Computed values

Task: estimate the r²SCAN result for Y2S3 (yttrium sulfide) (#62) (carriers: electrons, per-atom: 0.1).
Answer: superconducting temperature with 0.1 electrons per atom in r2SCAN 0.5 K, superconducting temperature by anisotropic theory with 0.1 electrons per atom in r2SCAN 0.5 K, electron-phonon coupling λ with 0.1 electrons per atom in r2SCAN 0.36 and logarithmic mean energy of the phonons that couple with 0.1 electrons per atom in r2SCAN 19.3 meV